Reported measurements

By experiment, one obtains for Hf28Nb8Ta8Ti28Zr28 (Im-3m) a Sommerfeld coefficient of 7.8 ×10⁻⁴ k_B/K per atom.

By experiment, one obtains for Zr75Rh25 (metastable crystalline form) a Sommerfeld coefficient of 5 ×10⁻⁴ k_B/K per atom.